compound  symmetry  theory  result
monoclinic TiGe<sub>2</sub>O<sub>6</sub>  C2/c, #15  SevenNet-l3i5 (machine-learned potential)  unit cell volume (36 atoms) 480.1 Å³; volume per atom 13.34 Å³
cubic indium(III) nitride (InN)  F-43m, #216  HSE06  unit-cell volume 123.6 Å³; number of atoms in the cell 8
cubic Y-Sc-Ir compound YScIr<sub>2</sub>  Fm-3m, #225  r2SCAN  cell volume (Z = 4) 292.5 Å³
monoclinic C<sub>2</sub>HgN<sub>2</sub>Te<sub>2</sub>  C2/m, #12  LDA  volume of the conventional unit cell (14 atoms) 308.4 Å³; volume per atom 22.03 Å³
Cu3AgCd2Si2S4Te4  C2  r2SCAN  volume of the conventional unit cell 770.8 Å³; number of formula units Z 2
tetragonal Co-Ni-Cu compound Co<sub>3</sub>Ni<sub>4</sub>Cu  I4/mmm, #139  r2SCAN  unit cell volume (16 atoms) 172.6 Å³; volume per atom 10.79 Å³
monoclinic hafnium nickel arsenide (Hf<sub>2</sub>NiAs)  P2<sub>1</sub>/m, #11  r2SCAN  cell volume (8 atoms) 136.3 Å³
tetragonal CdZn<sub>2</sub>SeTe<sub>2</sub>  I-4m2, #119  PET-OMat-S (machine-learned potential)  volume of the unit cell 354.7 Å³; number of formula units Z 2
tetragonal Sr<sub>2</sub>GaSbO<sub>6</sub>  P4/mcc, #124  MACE-MPA-0 (machine-learned potential)  unit cell volume 255.3 Å³; number of formula units Z 2; volume per atom 12.76 Å³
hexagonal ordered W<sub>0.5</sub>Mo<sub>0.5</sub>Te<sub>2</sub>  P-6m2, #187  rev-vdW-DF2  unit cell volume 152.5 Å³; number of atoms in the cell 6
AlTe  R-3m  LDA  unit cell volume (hexagonal axes) 355.7 Å³; number of formula units Z 6
hexagonal scandium iridium silicide (ScIrSi)  P-62m, #189  r2SCAN  conventional cell volume (9 atoms) 140.8 Å³; volume per atom 15.64 Å³
tetragonal barium silver germanide (BaAg<sub>2</sub>Ge<sub>2</sub>)  I4/mmm, #139  r2SCAN  unit cell volume (10 atoms) 229.9 Å³
orthorhombic manganese(II) orthosilicate (Mn<sub>2</sub>SiO<sub>4</sub>)  Pnma, #62  r2SCANh  cell volume (28 atoms) 321.2 Å³
antifluorite Rb2Se  Fm-3m  r2SCAN+rVV10  unit cell volume 508.1 Å³; number of atoms in the cell 12; volume per atom 42.34 Å³
monoclinic CaY<sub>2</sub>Te<sub>2</sub>Se<sub>2</sub>  P2/m, #10  HSEsol  conventional cell volume (Z = 1) 215.2 Å³; volume per atom 30.75 Å³
cubic manganese nickel arsenide (Mn<sub>6</sub>Ni<sub>16</sub>As<sub>7</sub>)  Fm-3m, #225  r2SCAN  unit cell volume 1429 Å³; number of formula units Z 4
rhombohedral calcium cyanamide (CaCN<sub>2</sub>)  R-3m, #166  LDA  conventional cell volume (hexagonal axes) 166.1 Å³; number of atoms in the cell 12; volume per atom 13.84 Å³
monoclinic lanthanum zinc rhodium selenide (La<sub>2</sub>ZnRhSe<sub>6</sub>)  P2<sub>1</sub>/c, #14  r2SCAN+rVV10  unit cell volume 1824 Å³; number of atoms in the cell 80
Ag₂PbSiS₂Se₂  No. 42  LDA  conventional cell volume 756.4 Å³; number of atoms in the cell 32; volume per atom 23.64 Å³
monoclinic Cd<sub>3</sub>Zn<sub>3</sub>S<sub>2</sub>Se<sub>4</sub>  Pm, #6  Stillinger-Weber (force field)  unit cell volume 289.1 Å³; number of formula units Z 1
monoclinic magnesium zinc vanadium oxide (Mg<sub>2</sub>ZnV<sub>2</sub>O<sub>8</sub>)  C2/m, #12  PET-OMAD-S+D3(BJ) (machine-learned potential)  volume of the conventional unit cell (26 atoms) 278.9 Å³; volume per atom 10.73 Å³
GaSbP2  P-4m2  PET-OMat-S (machine-learned potential)  volume of the unit cell (4 atoms) 101.0 Å³; volume per atom 25.25 Å³
tetragonal Mg-Pt-Au-Sn compound Mg<sub>9</sub>PtAu<sub>8</sub>Sn<sub>9</sub>  I-4m2, #119  r2SCAN  cell volume (54 atoms) 1194 Å³
NaPS3  Immm  PBEsol  unit cell volume 472.3 Å³; number of formula units Z 4; volume per atom 23.62 Å³
rhombohedral AgLaNCl  R3m, #160  SevenNet-l3i5 (machine-learned potential)  volume of the unit cell (hexagonal axes) 253.6 Å³; number of formula units Z 3; volume per atom 21.14 Å³
tetragonal V-Co-Ga compound VCo<sub>4</sub>Ga<sub>3</sub>  I4/mmm, #139  MACE-MPA-0 (machine-learned potential)  unit cell volume (16 atoms) 191.6 Å³
cubic niobium nickel boride (Nb<sub>2</sub>Ni<sub>21</sub>B<sub>6</sub>)  Fm-3m, #225  r2SCAN  unit-cell volume (116 atoms) 1134 Å³
rhombohedral gallium scandium nitride (GaSc<sub>3</sub>N<sub>4</sub>)  R-3m, #166  PBEsol  volume of the conventional unit cell (hexagonal axes) 256.8 Å³; number of formula units Z 3
rhombohedral NaBiSSe  R3m, #160  PBE  cell volume (hexagonal axes, Z = 3) 311.8 Å³
rhombohedral In<sub>7</sub>P<sub>2</sub>As<sub>5</sub>  R3m, #160  PET-OMAD-S (machine-learned potential)  unit-cell volume (hexagonal axes) 1151 Å³; number of atoms in the cell 42
Cd2HfSnO6  P4/m  MACE-MPA-0 (machine-learned potential)  unit cell volume (Z = 1) 128.6 Å³; volume per atom 12.86 Å³